Computed values

monoclinic AgTeSe4 (P2/c), (110) facet, 7.9 Å film
functional: HSE06
work function: 5.2 eV